First-principles data

AgAsO3 in C2/m, No. 12 | LDA | volume of the conventional unit cell (Z = 4): 235.9 Å³
Ba2MnO4 in Pnma, No. 62 | r²SCAN+U | volume of the conventional unit cell: 465.6 Å³ | number of atoms in the cell: 28
YbCmTe3 in Cmcm, No. 63 | r²SCAN+rVV10 | volume of the conventional unit cell (20 atoms): 638.8 Å³ | volume per atom: 31.94 Å³
cubic Laves phase YIr2 | PBE | volume of the conventional unit cell: 435.4 Å³ | number of formula units Z: 8
Pd3Se4 in Fd-3m | r²SCAN | volume of the conventional unit cell: 1173 Å³ | number of formula units Z: 8
SnSiGe2 in Pm, No. 6 | SevenNet-l3i5 (machine-learned potential) | volume of the conventional unit cell (12 atoms): 302.3 Å³ | volume per atom: 25.19 Å³
Zr3CoAl2C in Fd-3m | r²SCAN | volume of the conventional unit cell (Z = 16): 1765 Å³
Y2ReC2 in Pnma, No. 62 | r²SCAN | volume of the conventional unit cell: 332.6 Å³ | number of atoms in the cell: 20 | volume per atom: 16.63 Å³